With DFT (PBEsol), we obtain for Fe₂Si (P3̄m1) (under uniaxial strain of +0.8% in the [0001] direction) a mean transverse strain ε_trans of -0.181 %.
With DFT (r2SCAN), we obtain for AuInS2 (R-3m) (-1% uniaxial strain along [0001]) a mean transverse strain ε_trans of 0.481 %.
Calculations on Si5CGe4 (R3m) (-3% uniaxial strain along [0001]) with DFT (r2SCAN) yield a mean transverse strain ε_trans of 0.583 %.
Calculations on stannite-type CuMn2InSe4 (I-42m) (+0.5% uniaxial strain along [110]) with hybrid DFT (HSE06) yield a mean transverse strain ε_trans of -0.176 %.
With hybrid DFT (HSE06), we obtain for PbMoF₆ (P312) (under uniaxial strain of +3% in the [0001] direction) a mean transverse strain ε_trans of -1.624 %.
With DFT (r2SCAN), we obtain for BeZnSe₂ (P3m1) (under uniaxial strain of -4.5% in the [0001] direction) a mean transverse strain ε_trans of 1.069 %.